* GaCrSe3 [#62]: r2SCAN net spin moment 0.00 μB per atom
* LaScZn2In2 [#156]: r2SCAN C11 140 GPa, C12 45.6 GPa, C13 38.0 GPa, C33 101 GPa, C44 56.9 GPa, C14 0.3 GPa
* B69N31 glass (mass density 2.935 g cm⁻³): r2SCAN+rVV10 (remark: a learned potential made the glass) elastic modulus 525.358 GPa, average CN 4.517, mean bond length ⟨d⟩ 1.655 Å, formation energy per atom (E_form) -0.430 eV per atom, scalar pressure 5.479 GPa
* CdLi5 [#189]: r2SCAN volume 18.6 A^3/atom
* TaMo5 [#123]: HSE06 calculated electronic band gap 0.00 eV
* Pd(SeO3)2 [#14]: HSE06 calculated smallest direct gap 2.86 eV, calculated E_g (with SOC) 2.84 eV
* GdPt3 [#221]: r2SCAN shear modulus G 71.2 GPa, Young's modulus E 189 GPa, Poisson ratio (ν) 0.33, crystallographic density D_x 17.6 g/cm^3, bulk modulus B 182 GPa, elastic anisotropy index Aᵁ 0.27
* CaMoO4 [#12]: r2SCAN dimensionless Fröhlich coupling strength for electrons 4.74, electron polaron binding energy E_p 288 meV, e⁻ polaron eff. mass 8.3 m0, hole Fröhlich parameter α_h 12.8, effective longitudinal optical phonon frequency 57 meV